Computed values

ordered Zr<sub>0.5</sub>Ti<sub>0.5</sub>Fe<sub>2</sub> (space group No. 164) / r2SCAN / plasma frequency: 2.99 eV / r.m.s. Fermi speed: 2.98 ×10⁵ m/s / bulk resistivity × electron mean free path: 17.6 ×10⁻¹⁶ Ω m² / minimum unscreened plasma frequency: 2.73 eV / maximum plasma frequency: 3.47 eV / product of resistivity and electron mean free path along the most favourable axis: 12.7 ×10⁻¹⁶ Ω m²
CaPd<sub>2</sub>B (space group No. 180) / r2SCAN / plasma frequency: 3.39 eV / r.m.s. Fermi speed: 3.80 ×10⁵ m/s / bulk resistivity × electron mean free path: 17.3 ×10⁻¹⁶ Ω m² / minimum unscreened plasma frequency: 2.99 eV / maximum plasma frequency: 4.08 eV / product of resistivity and electron mean free path along the most favourable axis: 13.0 ×10⁻¹⁶ Ω m²